First-principles data

| Formula | Symmetry | Method | Result |
|---|---|---|---|
| Ti2WCo6Ni3 | R3m | DFT (r2SCAN) | cell volume (hexagonal axes) 404.9 Å³; number of formula units Z 3; volume per atom 11.25 Å³ |
| Ni3BeSi4 | R3m | DFT (r2SCAN) | cell volume V (hexagonal axes, Z = 3) 288.5 Å³ |
| LiGeI3 | P1 | r2SCAN+rVV10 | cell volume V (Z = 1) 163.6 Å³; volume per atom 32.73 Å³ |
| Cu2CdSiO4 | P-3m1 | DFT-PBE | cell volume 100.1 Å³; number of formula units Z 1 |
| TlCu7O4 | P2/m | DFT (r2SCAN) | unit cell volume (Z = 1) 173.6 Å³; volume per atom 14.47 Å³ |
| Cu3HgAl8 | Pm-3m | hybrid DFT (HSE06) | unit cell volume (12 atoms) 203.1 Å³ |
| Mg2In | I4/mmm | optB88-vdW | cell volume V 145.2 Å³; number of atoms in the cell 6 |
| Ti6CO2 | P-31m | DFT (r2SCAN) | conventional cell volume (9 atoms) 111.3 Å³; volume per atom 12.37 Å³ |
| Mg2Si2PSb3 | C2 | PET-OMAD-S (machine-learned potential) | unit-cell volume (16 atoms) 434.0 Å³ |
| RbLiS | P4/nmm | DFT-PBE | conventional cell volume 144.5 Å³; number of atoms in the cell 6 |
| La3Ni2Cu2Zn4 | Immm | DFT-PBEsol | conventional cell volume 400.8 Å³; number of formula units Z 2 |
| cubic perovskite potassium manganese fluoride | - | vdW-DF-cx | volume of the unit cell (Z = 1) 73.60 Å³ |
| C40 tantalum disilicide | P6_222 | r2SCAN+rVV10 | volume of the conventional unit cell 129.1 Å³; number of formula units Z 3; volume per atom 14.34 Å³ |
| In2Al3As3Sb2 | Imm2 | AM05 | unit-cell volume 549.6 Å³; number of atoms in the cell 20 |
| Ga3AsSb2 | I-4m2 | BEEF-vdW | cell volume 341.2 Å³; number of formula units Z 2 |
| Sr4Sc4In3Ga | I4mm | DFT-PBEsol | conventional cell volume 726.6 Å³; number of formula units Z 2; volume per atom 30.27 Å³ |
| MgB2C2 | Pnnm | DFT (r2SCAN) | volume of the unit cell 91.96 Å³; number of atoms in the cell 10 |
| Zr3C2 | P-3m1 | rev-vdW-DF2 | unit cell volume (5 atoms) 77.36 Å³ |
| Hf4MoIn3 | P4/mmm | DFT (r2SCAN) | volume of the conventional unit cell (Z = 1) 167.0 Å³ |
| LaRhGa2 | Cmcm | DFT (r2SCAN) | unit-cell volume (Z = 4) 321.3 Å³ |
| CaPtO3 | P63mc | DFT-PBEsol | cell volume V 140.9 Å³; number of atoms in the cell 10 |
| Ba2AuO4 | I4/mmm | DFT (r2SCAN) | unit-cell volume (Z = 2) 229.2 Å³ |
| CdZnSeTe | P4/nmm | DFT-PBEsol | volume of the conventional unit cell (8 atoms) 180.6 Å³ |
| Ta4WTiC6 | P3m1 | DFT-PBE | volume of the unit cell (Z = 1) 131.0 Å³ |